DFT results

Crystal, Space group, System, Theory, Mean biaxial stress (tension positive) [GPa]
B1 lithium chloride, -, "ε_biax = +3% in the (110) plane, all other strains zero", r²SCAN, 2.453
In₂AsSb, P4̄m2, +2% biaxial strain parallel to (001), GGA-PBEsol, 1.144